Ba2ZrSnO6 (space group Fm-3m) / GGA-PBEsol / cell volume V (40 atoms): 572.0 Å³
Sn4Cu3Au (space group P-3m1) / MACE-MPA-0 (machine-learned potential) / cell volume (8 atoms): 163.6 Å³
Sc3ZrN4 (space group Pm-3m) / GGA-PBE / unit cell volume (8 atoms): 92.80 Å³
Zr3Sc2Ge4 (space group P21/c) / r²SCAN / volume of the unit cell (Z = 2): 354.6 Å³
Nb2SrBa2O8 (space group R-3m) / r²SCAN / unit cell volume (hexagonal axes, 39 atoms): 662.6 Å³ / volume per atom: 16.99 Å³
half-Heusler NiDySb / PET-OMat-S (machine-learned potential) / volume of the conventional unit cell: 255.6 Å³ / number of atoms in the cell: 12
Cu6Ge (space group R-3m) / SG4 / unit cell volume (hexagonal axes, Z = 3): 250.2 Å³ / volume per atom: 11.92 Å³
Ba2Au7In (space group P-4m2) / r²SCAN / cell volume V: 247.7 Å³ / number of formula units Z: 1